the Mg-Ag-Al compound Mg3Ag4Al2 (C2/m) was studied in r²SCAN, where its V_zz(Al) equals 2.45 ×10²¹ V/m², its Al-site field-gradient asymmetry parameter equals 0.14, its Al quadrupolar coupling magnitude equals 8.70 MHz and its highest Al NQR frequency equals 2.60 MHz.

A (001)-oriented surface of magnesium palladium arsenide MgPd2As (Cmcm) (7.2 Å film) was studied in GGA-PBEsol, where its electron work function equals 4.38 eV.